DFT results

Crystal, Symmetry, System, Theory, Remark, Result
triclinic K₂CdCr₂O₈·2H₂O, P1̄, "(1 1 0) surface plane, top layer O, then O and H, from the bulk band edges", HSE06, -, surface ionization energy 8.08 eV
monoclinic SrCu(OH)₄·H₂O, P2/c, "(1 0 1̄) surface plane, top layer H, then half a plane of O, H, H, SrO, H and 2 O, from the bulk band edges", r²SCAN, -, surface ionization energy 4.28 eV
CuF3, -, "O substituting for F in a sheet, 1 in 24", r2SCAN+D4, doubtful, ionization potential 10.04 eV
MgGeSb2, I-42d, "(001) surface, ending in half a plane of Sb over MgGe, from the bulk band edges", HSE06, -, surface ionization energy 5.01 eV
tetragonal neptunium tetrachloride, I4₁/amd, "(1 0 1) surface plane, top layer Cl, then Cl and 2 Cl, from the bulk band edges", r2SCAN+rVV10, -, surface ionization energy 7.61 eV
orthorhombic BaLaCuS₃, Pnma, "(1 0 0) surface plane, top layer half a plane of Cu, then S, Ba, S, S, La, La, S, S, Ba, S and 2 Cu, from the bulk band edges", r²SCAN, -, surface ionization energy 4.31 eV
tetragonal RhAsO₄, I4₁md, "(1 0 1) surface plane, top layer half a plane of As, then O, from the bulk band edges", HSE06, -, surface ionization energy 7.63 eV
triclinic Na₂ZrGe₂O₇, P1̄, (1 1̄ 0) surface plane, r2SCAN+rVV10, -, surface ionization energy 6.19 eV